Simulation summary

Formula & Symmetry & System & Theory & Remark & Result \\
\hline
Mn4O5(OH)3 & P1, triclinic & - & r2SCAN+U & - & magnetic moment 1.0 μB/atom \\
BaSr2Bi2 & P-3m1, trigonal & - & r2SCAN+rVV10 shifted to the HSE06 gap & - & calculated onset above band gap 0.25 eV; onset of direct absorption at 10 per μm 1.95 eV; direct absorption at 589 nm 26 per μm; efficiency of an ideal solar cell 0.5 μm thick by direct absorption 27.2 % \\
AgHg3SbO6 & R-3c & - & r²SCAN & - & electron density of states mass 0.72 m_e; effective density of conduction states at 300 K 1.5e+19 per cm³; distance to the next conduction band 2.31 eV; hole mass 2.6 m_e; hole density of states mass 5.3 m_e; effective density of valence states at 300 K 3.1e+20 per cm³ \\
Pb5Ga3F19 & I4cm, tetragonal & - & r2SCAN shifted to the HSE06 gap + spin-orbit coupling & - & refractive index at 589 nm (across c) 1.73; refractive index at 589 nm (along c) 1.71 \\
VWO4 & Pmn21 & 2 + 2 superlattice & GGA-PBEsol & - & magnetic moment 0.2 μB/atom \\
La3Cu4Zn7 & C2/m, monoclinic & - & r²SCAN & - & elastic constant (C44) 33.5 GPa; elastic constant (C55) 27.5 GPa; elastic constant (C66) 24.5 GPa; elastic constant (C15) -7.8 GPa; elastic constant (C25) -5.8 GPa; elastic constant (C35) 6.2 GPa \\
Na2BaCuV2O8 & C2/c, monoclinic & - & r²SCAN & - & mean on site force constant (Na) 49 N/m; mean on site force constant (Ba) 98 N/m; mean on site force constant (Cu) 188 N/m; mean on site force constant (V) 807 N/m; mean on site force constant (O) 230 N/m \\
NbPOCl8 & Pnma, orthorhombic & - & r2SCAN+rVV10 & - & field gradient Vzz (O) 9.91 ×10²¹ V/m²; field gradient's asymmetry (O) 0.18; quadrupole coupling size (O) 6.14 MHz; highest NQR line (O) 1.83 MHz \\
film of CaF2 (111) on CaZnF4 (101), lattice match 2 & - & - & r2SCAN+rVV10 & - & work of separation 0.808 J/m²; shortest distance across 1.97 Å; interface dipole -0.358 eV \\
Mg3SSe2 & Immm & - & r²SCAN & - & lowest optical phonon at the zone centre (negative if imaginary) 114.0 cm⁻¹; mean lattice thermal conductivity at 300 K 6.143 W/(m K); mean lattice thermal conductivity at 300 K with a single isotope of each element 6.260 W/(m K) \\
Au6ZnAl & P-6m2, hexagonal & - & r²SCAN & - & permittivity at 633 nm (ε1) -15; permittivity at 633 nm (ε2) 6.1 \\
Pb2SnZnTe4 & R-3m, rhombohedral & - & GGA-PBEsol & - & formation energy -0.3 eV/atom \\
Pb3SnTe4 & P4/mmm, tetragonal & - & r2SCAN+rVV10 & - & gap slope with pressure -55.8 meV/GPa; calculated gap slope with log volume 2.53 eV; calculated least direct gap slope with log volume 2.53 eV; hydrostatic bulk modulus 45.4 GPa \\
rock-salt CaSe & Fm-3m & interstitial Ca, in the growth that favours it most & r2SCAN+rVV10 with HSE06 band edges & further charges may be stable & formation energy with Fermi level at valence band top (charge +2) -0.80 eV; formation energy with Fermi level at valence band top (charge +1) 1.99 eV; formation energy with Fermi level at valence band top (charge 0) 4.91 eV \\
I41/amd GdVO4(100) on Immm Rb2PtS2(011) & - & - & r2SCAN+rVV10 with HSE06 band edges & 4f levels left out & valence offset (film less substrate) -3.17 eV; conduction offset (film less substrate) -1.12 eV \\
SrPd2Al8 & C2/m, monoclinic & - & r²SCAN & - & mean Bader charge (Sr) 1.28 e; mean Bader charge (Pd) -3.24 e; mean Bader charge (Al) 0.65 e \\
ScRuAs & P-62m, hexagonal & - & r²SCAN & - & unscreened plasma energy of free electrons 3.84 eV; least unscreened plasma energy over polarisations 1.43 eV; lowest plasmon 20.26 eV; sunlight absorbed by an opaque piece 48 %; daylight through a 10 nm film 24 %; width of hyperbolic range 0.78 eV \\
CsKPtSe2 & Imm2 & - & r2SCAN+rVV10 & - & distance to the next valence band 0.80 eV \\
MgTa2N4 & Cmcm, orthorhombic & conduction electrons & HSE06 + spin-orbit coupling & - & Seebeck coefficient at 600 K (doping 1e+18 per cm³) -563 μV/K; Seebeck coefficient at 600 K (doping 1e+19 per cm³) -366 μV/K; Seebeck coefficient at 600 K (doping 1e+20 per cm³) -179 μV/K; Seebeck coefficient at 600 K (doping 1e+21 per cm³) -57 μV/K \\
VRh5 & Cmmm, orthorhombic & - & r²SCAN & - & shear modulus 157 GPa; Young's modulus 396 GPa; Poisson ratio 0.26; density 11.6 g/cm³; hydrostatic bulk modulus 276 GPa; universal anisotropy index 0.41 \\
C4H6NiS6 & P21/c, monoclinic & - & r2SCAN+rVV10 & - & mean Bader basin volume (Ni) 13.5 Å³; mean Bader basin volume (C) 10.5 Å³; mean Bader basin volume (H) 6.3 Å³; mean Bader basin volume (S) 25.3 Å³ \\
TaC & Fm-3m & Au migration by the vacancy mechanism, rock-salt, on Ta's site, paired with a vacancy of Ta & r²SCAN & - & migration barrier (in all three dimensions) 4.24 eV \\
ordered Mg0.5Hg0.5Se & I-42d, tetragonal & - & r²SCAN & - & magnetic moment 0.0 μB/atom \\
ordered V3Sn0.5Ge0.5 & Pm-3, cubic & - & r²SCAN & - & plasma frequency 2.56 eV; rms Fermi velocity 1.65 ×10⁵ m/s; resistivity times mean free path 13.9 ×10⁻¹⁶ Ω m²; spin polarisation of current 0.0 % \\
Na6MgBr8 & Fm-3m, cubic & - & r2SCAN+rVV10 & - & nearest neighbours (Mg–Br) 2.71 Å; nearest neighbours (Na–Br) 2.93 Å \\
V6FeCo & Pm-3, cubic & - & r²SCAN & - & electrons per atom (filled shells, V 3d) 4.0; band centre from the Fermi level (filled shells, V 3d) -1.79 eV; electrons per atom (filled shells, Fe 3d) 6.8; band centre from the Fermi level (filled shells, Fe 3d) -2.23 eV; electrons per atom (filled shells, Co 3d) 7.8; band centre from the Fermi level (filled shells, Co 3d) -2.23 eV \\
Pm-3m ScAl3(111) on P63mc ZnO(11-20) & - & - & r2SCAN+rVV10 with HSE06 band edges & this method failed a lab check: a barrier's change between two metals on one substrate & electron barrier -0.0888 eV; hole barrier 2.61 eV \\
TlCd3O4 & Pmn21, orthorhombic & - & r²SCAN & - & unscreened plasma energy of free electrons 2.45 eV; least unscreened plasma energy over polarisations 2.12 eV; lowest plasmon 1.20 eV; interband onset 1.71 eV; width of clear window above plasmon 0.50 eV; sunlight absorbed by an opaque piece 77 % \\
MnHCl4 & C2/c & - & HSE06 & - & sizes of the largest moments within atomic spheres (Mn) 3.71 μB \\
FeCrTe5 & P21/c, monoclinic & - & r2SCAN+rVV10 & - & volume 25 Å³/atom \\
K3AlP2 & P-1, triclinic & - & r2SCAN+rVV10 & - & electrons per atom (filled shells, K 3p) 6.0; band centre from the valence band top (filled shells, K 3p) -14.76 eV; electrons per atom (filled shells, Al 3p) 1.9; electrons per atom (filled shells, P 3p) 4.4; band centre from the valence band top (filled shells, P 3p) -1.59 eV \\
C24H16F4N2O4 & P-1, triclinic & - & r2SCAN+rVV10 & - & electron density of states mass 16 m_e; effective density of conduction states at 300 K 1.7e+21 per cm³; distance to the next conduction band 0.49 eV; hole mass 9.1 m_e; hole density of states mass 9.0 m_e; effective density of valence states at 300 K 6.8e+20 per cm³ \\